Calculated properties

compound	space group	case	method	result	experimental value
tetragonal Pd₈Mg₂As	P4/mmm, no. 123	-	r2SCAN meta-GGA	V_zz at the Mg nucleus -0.02 ×10²¹ V/m²; V_zz at the As nucleus 1.54 ×10²¹ V/m²; As-site field-gradient asymmetry parameter 0.00; As quadrupolar coupling magnitude 11.6 MHz; maximum arsenic nuclear quadrupole resonance (NQR) frequency 5.78 MHz	-
BaSnO3	Pnma	-	r2SCAN meta-GGA	K/μ 2.43; longitudinal speed of sound 4.17 km s⁻¹; transverse sound velocity 2.15 km s⁻¹; average elastic wave velocity v_m 2.41 km s⁻¹; Debye characteristic temperature 272 K; amorphous limit of the lattice thermal conductivity 0.68 W m⁻¹ K⁻¹	BaSnO3 (Pm-3m): Debye temperature = 497 K (single crystal, calorimetric, flux-grown, undoped); BaSnO3 (cubic perovskite, Pm-3m): transverse speed of sound = 3333 m/s; BaSnO3 (cubic, Pm-3m): longitudinal speed of sound = 6373 m/s (ceramic, ultrasonic pulse-echo)
Rb3K2AgSb2	R-3m	-	r2SCAN+SOC	formation energy -0.53 eV per atom	-
tetragonal SnGeSe₄	I4̄, no. 82	3 + 3 superlattice	DFT (PBEsol)	calculated electronic band gap 1.26 eV	-
orthorhombic Sc₄Te₃	Cmmm, no. 65	-	r2SCAN meta-GGA	formation energy -0.97 eV per atom	-
tetragonal URb₂I₅Cl	I4mm, no. 107	-	r2SCAN+U	shortest U–Cl distance 2.60 angstrom; shortest U–I distance 3.02 angstrom; shortest Rb–I distance 4.12 angstrom	-
monoclinic Ti₂CsCl₇	P2₁/m, no. 11	at 600 K	r2SCAN+U+rVV10	upper cut-off frequency enclosing 50% of the integrated spectral thermal conductivity κ(ω) 32 cm-1; upper cut-off frequency enclosing 90% of the integrated spectral thermal conductivity κ(ω) 295 cm-1	-
wurtzite gallium nitride	-	migration of the Cu interstitial, singly positive	HSE06 hybrid DFT	migration barrier in the (0 0 1) plane 0.75 eV	-
monoclinic lithium triniobate (LiNb₃O₈)	P2₁/c, no. 14	-	r2SCAN meta-GGA	Nb 4d PDOS per atom integrated over occupied states 2.5; occupied Nb 4d band centre relative to the VBM -3.41 eV; O 2p PDOS per atom integrated over occupied states 4.8; occupied O 2p band centre relative to the VBM -2.07 eV	-
triclinic Bi₂Ca₂O₅(011̄)	P1̄, no. 2	-	r2SCAN+rVV10	surface formation energy 0.55 J m⁻²	-
rhombohedral Be₂YCsCl₈	R3̄, no. 148	-	r2SCAN+rVV10	distance to the convex hull 28 meV atom⁻¹; cohesive energy 4.11 eV per atom; density 2.88 g/cm³	-
CdSn5Te6	C2/m	+1% biaxial strain in the (001) plane	BEEF-vdW	V/N 33.7 Å^3/atom	-